Computed values

| Crystal | Space group | Method | Remark | Total spin moment [μB per formula unit] |
|---|---|---|---|---|
| europium iron arsenide (EuFe2As2) | I4/mmm, tetragonal | PBE | other calculations of this phase find no net moment | 6.86 |
| VWSi4 | P6422 | r²SCAN | - | 0.00 |
| NaNb3Se6 | P-62m, hexagonal | r²SCAN | the magnetic order is undecided | 0.00 |
| Mn2TiO6 | Pnc2, orthorhombic | r2SCAN+U | - | 0.00 |
| FePtB2 | I-4m2, tetragonal | LDA | another spin order may be lower | 0.69 |
| KCrSnO4 | Pm, monoclinic | r2SCAN+U | - | 0.00 |
| RbTeOF5 | P1, triclinic | r²SCAN | - | 0.00 |
| ZnAs | Pbca | r²SCAN | - | 0.00 |
| Na5Ni2F12 | C2, monoclinic | r2SCAN+U | the magnetic order is undecided | 1.00 |
| Ta2W3Si10 | C2/m, monoclinic | r²SCAN | - | 0.00 |
| brownmillerite Sr2Fe2O5 | Ima2, orthorhombic | r2SCAN+rVV10 | - | 0.00 |
| Hf12Sn3OsO32 | C2, monoclinic | r²SCAN | the magnetic order is undecided | 2.00 |
| CuMnCrO6 | P-1 | r2SCAN+U | - | 0.00 |
| Li3B3As2O9 | P21/c, monoclinic | r2SCANh | - | 0.00 |
| IrPt2Cu3 | P3m1 | AM05 | another spin order may be lower | 0.51 |
| Fe6PdPt | P4/mmm, tetragonal | PBEsol | another spin order may be lower | 16.53 |
| Mn2Ga3 | P-3m1, trigonal | r²SCAN | - | 6.59 |
| HgXe3 | P63/mmc, hexagonal | r2SCAN+rVV10 | - | 0.00 |
| Zr3NbO8 | I-42m | r²SCAN | - | 0.00 |
| Hf3Zr3MnTe2 | P-62m, hexagonal | r²SCAN | - | 2.50 |
| Hf3V2Se6Te4 | P3m1, trigonal | PBE+D3(BJ) | another spin order may be lower | 2.17 |
| In3Y4Fe2 | P2/m, monoclinic | HSE06 | another spin order may be lower | 3.90 |
| Zn4CoFe2GaSn4N12 | C2, monoclinic | r²SCAN | the magnetic order is undecided | 6.0 |
| YZrFe4 | F-43m, cubic | r²SCAN | - | 6.98 |